First-principles data

With PET-MAD-S 1.6 (machine-learned potential), we obtain for Mg2Rh3In (P4/mmm) a unit cell volume of 91.80 Å³ and a number of formula units Z of 1.

Calculations on InAlSb$_2$ (P3m1) with PET-MAD-S 1.6 (machine-learned potential) yield a conventional cell volume of 128.5 Å³ and a number of formula units Z of 1.

Calculations on VNi3AlGa (P4mm) with PET-OMat-S (machine-learned potential) yield a unit cell volume of 72.65 Å³ and a number of atoms in the cell of 6.

With PET-OMAD-S+D3(BJ) (machine-learned potential), we obtain for orthorhombic AgCNS a cell volume of 286.8 Å³, a number of formula units Z of 4 and a volume per atom of 17.93 Å³.

Calculations on VCrGe$_2$ (C2/m) with r2SCAN meta-GGA yield a conventional cell volume of 249.4 Å³ and a number of formula units Z of 4.

Calculations on Mo$_2$Mn$_4$InAl (R$\bar{3}$m) with r2SCAN meta-GGA yield a conventional cell volume (hexagonal axes) of 367.9 Å³ and a number of formula units Z of 3.

With DFT (PBEsol), we obtain for NiPt$_3$Pd$_8$Tl$_4$ (I4/mmm) a cell volume V of 512.0 Å³ and a number of formula units Z of 2.

Calculations on TlInS2 (R-3m) with HSE06 hybrid DFT yield a volume of the unit cell (hexagonal axes, 12 atoms) of 291.0 Å³.